Computed values

r2SCAN run on WMo (Pmm2) finished: conventional cell volume = 126.2 Å³, number of formula units Z = 4
SevenNet-0 (machine-learned potential) run on RbLi2InF6 (R-3) finished: cell volume V (hexagonal axes) = 498.8 Å³, number of atoms in the cell = 30, volume per atom = 16.63 Å³
SevenNet-l3i5+D3(BJ) (machine-learned potential) run on HgAs2O6 (P-31m) finished: cell volume V (9 atoms) = 106.1 Å³
r2SCAN run on PtTe (R-3m) finished: volume of the unit cell (hexagonal axes, 12 atoms) = 283.8 Å³
HSE06 run on Pb3Sc2O6 (I4/mmm) finished: cell volume V (Z = 2) = 338.8 Å³
r2SCAN+rVV10 run on Rb2AgAs3Se6 (P2_1/c) finished: conventional cell volume (Z = 4) = 1398 Å³
MACE-MPA-0 (machine-learned potential) run on Ag5BiTe6 (C2/m) finished: unit cell volume (24 atoms) = 646.5 Å³
PBE run on K4SnS4 (P-43m) finished: unit-cell volume (9 atoms) = 284.7 Å³, volume per atom = 31.64 Å³
PBEsol+D3(BJ) run on Na2LaBiS4 (P2/m) finished: unit cell volume (Z = 1) = 183.4 Å³
PBEsol run on MgHgPb2S2Se2 (P2/m) finished: unit cell volume = 189.7 Å³, number of formula units Z = 1
vdW-DF3-opt1 run on Ba3ZrSn2O9 (P-3m1) finished: unit cell volume = 215.5 Å³, number of atoms in the cell = 15
r2SCAN+U run on MnInO3 (P63cm) finished: unit cell volume (Z = 6) = 347.4 Å³
PBE+D3(BJ) run on GaBNAs (P-6m2) finished: volume of the unit cell (Z = 1) = 63.72 Å³
r2SCAN run on LaMgCoGe2 (I-4m2) finished: volume of the unit cell (Z = 2) = 198.0 Å³
GFN1-xTB (tight binding) run on rhodium metal (Rh) finished: unit cell volume (4 atoms) = 56.90 Å³
rev-vdW-DF2 run on ReWMo2P4I4 (Pm) finished: unit-cell volume (Z = 1) = 265.5 Å³
rev-vdW-DF2 run on As3P (R-3m) finished: unit-cell volume (hexagonal axes, Z = 6) = 500.8 Å³, volume per atom = 20.87 Å³
PET-OMAD-S (machine-learned potential) run on fluorite-type barium chloride finished: unit-cell volume = 380.6 Å³, number of formula units Z = 4
PET-MAD-S 1.6 (machine-learned potential) run on CsAgF3 perovskite (I4/mcm) finished: unit-cell volume = 347.1 Å³, number of formula units Z = 4
LDA run on KTO (KTaO3) (Pm-3m) finished: volume of the conventional unit cell = 62.20 Å³, number of atoms in the cell = 5
r2SCAN+rVV10 run on LaInSe2 (R-3m) finished: conventional cell volume (hexagonal axes) = 375.0 Å³, number of atoms in the cell = 12, volume per atom = 31.25 Å³
r2SCAN run on orthorhombic lanthanum rhodate finished: cell volume V = 250.6 Å³, number of atoms in the cell = 20, volume per atom = 12.53 Å³
MACE-MPA-0 (machine-learned potential) run on Ti2RuNiSb2 (I-42d) finished: unit cell volume (24 atoms) = 441.4 Å³, volume per atom = 18.39 Å³
PBEsol run on hexagonal close-packed aluminum finished: unit cell volume = 32.74 Å³, number of atoms in the cell = 2